compound & space group & case & method & remark & result \\
\hline
Gd2CdS4 & Fd-3m & - & r2SCAN+rVV10 & - & conduction-band effective mass 0.28 m_0 \\
orthorhombic W$_2$C(101)/cubic HfO$_2$(111) & - & - & r2SCAN+rVV10 & this method failed a lab check: work of separation & work of separation per unit area 1.95 J/m2 \\
ordered CaMg$_{0.5}$Zn$_{1.5}$Ge$_2$ & No. 115 & - & r²SCAN & - & plasma frequency 4.99 eV; rms Fermi velocity ⟨v_F²⟩^(1/2) 9.81 ×10⁵ m/s; λ × ρ$_0$ 22.0 ×10⁻¹⁶ Ω m²; minimum plasma energy ħω_p 1.39 eV; maximum Drude plasma frequency 6.03 eV; ρλ product along the best axis 15.4 ×10⁻¹⁶ Ω m² \\
CoC$_4$N$_2$H$_4$Cl$_2$ (021) surface & No. 65 & 2 H termination above C$_2$Cl, from the bulk band edges & HSE06 & - & surface electron affinity χ 4.12 eV \\
BaSi2O5 & Pnma & Fe on Si's site, in the growth that favours it most & r2SCAN with HSE06 band edges & further charges may be stable & defect formation energy ΔH$_D$,q (q = -1, E$_F$ = E$_V$) 4.13 eV; defect formation energy ΔH$_D$,q (q = -2, E$_F$ = E$_V$) 9.82 eV; defect formation energy ΔH$_D$,q (q = -3, E$_F$ = E$_V$) 17.14 eV \\
MnSnBr$_4$ & No. 12 & - & r2SCAN+U+rVV10 & - & E$_{hull}$ 43 meV atom⁻¹; mass per unit volume 4.48 g cm⁻³; formation energy per atom including spin-orbit coupling -0.995 eV/atom \\
PtCu$_3$Au$_4$ & No. 12 & - & r²SCAN & - & volume-normalised absorption cross-section of a small spherical particle in water over 400–700 nm 22 μm²/μm³; volume-normalised absorption cross-section of a small spherical particle in water over 700–1350 nm 4.0 μm²/μm³ \\
Co$_3$Ni$_2$Pt$_4$ & No. 12 & - & r²SCAN & - & total magnetic moment per atom 1.03 μB per atom \\